When MgSrCu$_2$ in P6$_3$/mmc, no. 194 is calculated with DFT-PBEsol, the formation energy per atom is -0.04 eV/atom.
When C10H7N3 in P-1 is calculated with r2SCAN+D3(BJ), the formation energy per atom is -0.03 eV/atom.
We ran vdW-DF2 on Na$_3$Sn$_2$ClF$_6$ in R-3c, no. 167 and found that its formation energy per atom is -2.65 eV/atom.
We ran PET-MAD-S 1.6 (machine-learned potential) on V2Cu in P21/m and found that its formation energy per atom is 0.04 eV/atom.
We ran DFT (r2SCAN) on Hf$_2$Ag$_3$B$_3$ in Amm2, no. 38 and found that its formation energy per atom is -0.60 eV/atom.
When Th$_2$PbC in R-3m, no. 166 is calculated with DFT (r2SCAN), the formation energy per atom is -0.50 eV/atom.
When NbZn$_2$Al$_3$ in P4/mmm, no. 123 is calculated with PET-OMAD-S (machine-learned potential), the formation energy per atom is -0.07 eV/atom.
We ran DFT (r2SCAN) on Zn$_3$CdHfO$_6$ in R3m, no. 160 and found that its formation energy per atom is -1.84 eV/atom.